Calculated properties

r2SCAN+rVV10 shifted to the HSE06 gap gives ScInTeSe [#160] a refractive index perpendicular to the c axis at 589 nm of 4.08 and a refractive index along the c axis at 589 nm of 4.20.